Calculated properties

Q: What does r²SCAN give for U3NiRu2Al3 in No. 189?
A: The Vzz(Ni) is 0.35 ×10²¹ V/m², the electric field gradient asymmetry η at the nickel nucleus is 0.35, the absolute value of eQV_zz/h at the nickel nucleus is 1.37 MHz, the highest NQR transition frequency for Ni is 0.699 MHz, the Vzz(Ru) is 14.3 ×10²¹ V/m² and the electric field gradient asymmetry η at the ruthenium nucleus is 0.31.

Q: What does r2SCAN+U give for FeV3Sb2(PO4)6 in P1?
A: The Vzz(Fe) is 3.89 ×10²¹ V/m² and the electric field gradient asymmetry η at the iron nucleus is 0.15.

Task: estimate the r²SCAN result for B19 MoIr in Pmma.
Answer: Vzz(Mo) -5.30 ×10²¹ V/m², electric field gradient asymmetry η at the molybdenum nucleus 0.27, absolute value of eQV_zz/h at the molybdenum nucleus 2.82 MHz and highest NQR transition frequency for Mo 0.833 MHz

Task: estimate the r2SCAN+rVV10 result for ordered K2AuSb0.5As0.5 in No. 38.
Answer: Vzz(Sb) -15.1 ×10²¹ V/m², electric field gradient asymmetry η at the antimony nucleus 0.13, absolute value of eQV_zz/h at the antimony nucleus 198 MHz, highest NQR transition frequency for Sb 59.2 MHz, Vzz(As) -9.76 ×10²¹ V/m² and electric field gradient asymmetry η at the arsenic nucleus 0.23

Q: What does r²SCAN give for SrIn3Ga2 in Immm?
A: The Vzz(Sr) is 1.74 ×10²¹ V/m², the electric field gradient asymmetry η at the strontium nucleus is 0.89, the absolute value of eQV_zz/h at the strontium nucleus is 12.8 MHz and the highest NQR transition frequency for Sr is 1.99 MHz.

Task: estimate the r²SCAN result for RhAu3Zn6 in No. 11.
Answer: Vzz(Rh) -1.99 ×10²¹ V/m² and electric field gradient asymmetry η at the rhodium nucleus 0.62

Task: estimate the r²SCAN result for Zr2Cr3Fe in No. 12.
Answer: Vzz(Zr) 1.09 ×10²¹ V/m², electric field gradient asymmetry η at the zirconium nucleus 0.55, absolute value of eQV_zz/h at the zirconium nucleus 4.63 MHz, highest NQR transition frequency for Zr 1.32 MHz, Vzz(Fe) -3.40 ×10²¹ V/m² and electric field gradient asymmetry η at the iron nucleus 0.57

Q: What does r²SCAN give for Ta6NiRh in No. 200?
A: The Vzz(Ta) is 22.1 ×10²¹ V/m², the electric field gradient asymmetry η at the tantalum nucleus is 0.43, the absolute value of eQV_zz/h at the tantalum nucleus is 1697 MHz, the highest NQR transition frequency for Ta is 357 MHz, the Vzz(Ni) is 0.00 ×10²¹ V/m² and the Vzz(Rh) is 0.00 ×10²¹ V/m².

Q: What does r2SCAN+U+rVV10 give for AgFe2I6Cl2 in No. 147?
A: The Vzz(Ag) is -0.70 ×10²¹ V/m², the electric field gradient asymmetry η at the silver nucleus is 0.00, the Vzz(Fe) is -3.89 ×10²¹ V/m², the electric field gradient asymmetry η at the iron nucleus is 0.00, the Vzz(I) is -37.2 ×10²¹ V/m² and the electric field gradient asymmetry η at the iodine nucleus is 0.87.

Task: estimate the r2SCAN+U result for MgMn2(PO4)2 in Amm2.
Answer: Vzz(Mg) -2.96 ×10²¹ V/m², electric field gradient asymmetry η at the magnesium nucleus 0.44, absolute value of eQV_zz/h at the magnesium nucleus 14.3 MHz, highest NQR transition frequency for Mg 4.13 MHz, Vzz(Mn) -3.38 ×10²¹ V/m² and electric field gradient asymmetry η at the manganese nucleus 0.63

Q: What does r²SCAN give for Ta2RuPt in No. 12?
A: The Vzz(Ta) is 8.59 ×10²¹ V/m², the electric field gradient asymmetry η at the tantalum nucleus is 0.69, the absolute value of eQV_zz/h at the tantalum nucleus is 659 MHz, the highest NQR transition frequency for Ta is 134 MHz and the Vzz(Ru) is 6.16 ×10²¹ V/m².

Task: estimate the r²SCAN result for Sc4PS2 in No. 63.
Answer: Vzz(P) 4.34 ×10²¹ V/m², electric field gradient asymmetry η at the phosphorus nucleus 0.54, Vzz(S) -1.05 ×10²¹ V/m², electric field gradient asymmetry η at the sulfur nucleus 0.04, absolute value of eQV_zz/h at the sulfur nucleus 1.75 MHz and highest NQR transition frequency for S 0.877 MHz

Q: What does r²SCAN give for LiAl(SO4)2 (lithium aluminum sulfate) in No. 12?
A: The Vzz(Li) is -0.22 ×10²¹ V/m², the electric field gradient asymmetry η at the lithium nucleus is 0.17, the absolute value of eQV_zz/h at the lithium nucleus is 0.217 MHz, the highest NQR transition frequency for Li is 0.109 MHz, the Vzz(Al) is -1.15 ×10²¹ V/m² and the electric field gradient asymmetry η at the aluminum nucleus is 0.52.

Q: What does r2SCAN+rVV10 give for K2InCl3 in Pmmn?
A: The Vzz(K) is 0.79 ×10²¹ V/m², the electric field gradient asymmetry η at the potassium nucleus is 0.85, the absolute value of eQV_zz/h at the potassium nucleus is 1.15 MHz, the highest NQR transition frequency for K is 0.640 MHz, the Vzz(In) is -8.76 ×10²¹ V/m² and the electric field gradient asymmetry η at the indium nucleus is 0.06.

Q: What does r²SCAN give for Mn4P6ON12 in No. 217?
A: The Vzz(Mn) is -5.17 ×10²¹ V/m², the electric field gradient asymmetry η at the manganese nucleus is 0.06, the absolute value of eQV_zz/h at the manganese nucleus is 41.2 MHz, the highest NQR transition frequency for Mn is 12.4 MHz, the Vzz(P) is -1.01 ×10²¹ V/m² and the electric field gradient asymmetry η at the phosphorus nucleus is 0.01.

Q: What does r²SCAN give for Hf4Ti2Ga3C3 in No. 15?
A: The Vzz(Ti) is 1.68 ×10²¹ V/m², the electric field gradient asymmetry η at the titanium nucleus is 0.12, the absolute value of eQV_zz/h at the titanium nucleus is 10.0 MHz and the highest NQR transition frequency for Ti is 2.14 MHz.

Q: What does r2SCAN+U+rVV10 give for CsCu2TcBr8 in No. 12?
A: The Vzz(Cs) is 6.58 ×10²¹ V/m², the electric field gradient asymmetry η at the cesium nucleus is 0.16, the absolute value of eQV_zz/h at the cesium nucleus is 0.545 MHz, the highest NQR transition frequency for Cs is 0.117 MHz, the Vzz(Cu) is -1.90 ×10²¹ V/m² and the electric field gradient asymmetry η at the copper nucleus is 0.94.

Q: What does r²SCAN give for Ba3Pd2Ga3 in No. 63?
A: The Vzz(Pd) is -8.23 ×10²¹ V/m², the electric field gradient asymmetry η at the palladium nucleus is 0.68, the absolute value of eQV_zz/h at the palladium nucleus is 131 MHz and the highest NQR transition frequency for Pd is 36.7 MHz.

Q: What does r²SCAN give for La3RhPd2InSn2 in No. 38?
A: The Vzz(Rh) is 2.02 ×10²¹ V/m², the electric field gradient asymmetry η at the rhodium nucleus is 0.31, the Vzz(Pd) is 17.7 ×10²¹ V/m², the electric field gradient asymmetry η at the palladium nucleus is 0.06, the absolute value of eQV_zz/h at the palladium nucleus is 282 MHz and the highest NQR transition frequency for Pd is 84.5 MHz.

Task: estimate the r²SCAN result for MnAl6 in No. 63.
Answer: Vzz(Mn) 1.14 ×10²¹ V/m², electric field gradient asymmetry η at the manganese nucleus 0.33, absolute value of eQV_zz/h at the manganese nucleus 9.06 MHz and highest NQR transition frequency for Mn 2.66 MHz

Q: What does r²SCAN give for TiNbNi in No. 69?
A: The Vzz(Ti) is 2.11 ×10²¹ V/m², the electric field gradient asymmetry η at the titanium nucleus is 0.04, the absolute value of eQV_zz/h at the titanium nucleus is 12.6 MHz, the highest NQR transition frequency for Ti is 2.70 MHz, the Vzz(Nb) is 11.9 ×10²¹ V/m² and the electric field gradient asymmetry η at the niobium nucleus is 0.82.

Q: What does r²SCAN give for Y3RhIr2InSn2 in No. 38?
A: The Vzz(Rh) is 7.12 ×10²¹ V/m², the electric field gradient asymmetry η at the rhodium nucleus is 0.19, the Vzz(In) is 2.18 ×10²¹ V/m², the electric field gradient asymmetry η at the indium nucleus is 0.89, the absolute value of eQV_zz/h at the indium nucleus is 40.7 MHz and the highest NQR transition frequency for In is 6.33 MHz.

Task: estimate the r²SCAN result for RbKCdF4 in I4mm.
Answer: Vzz(Rb) -3.78 ×10²¹ V/m², electric field gradient asymmetry η at the rubidium nucleus 0.00, absolute value of eQV_zz/h at the rubidium nucleus 12.2 MHz, highest NQR transition frequency for Rb 6.11 MHz, Vzz(K) -1.31 ×10²¹ V/m² and electric field gradient asymmetry η at the potassium nucleus 0.00

Q: What does r²SCAN give for ScRhSb in Pnma?
A: The Vzz(Sc) is -0.62 ×10²¹ V/m², the electric field gradient asymmetry η at the scandium nucleus is 0.79, the absolute value of eQV_zz/h at the scandium nucleus is 3.29 MHz, the highest NQR transition frequency for Sc is 0.657 MHz, the Vzz(Rh) is 3.84 ×10²¹ V/m² and the electric field gradient asymmetry η at the rhodium nucleus is 0.14.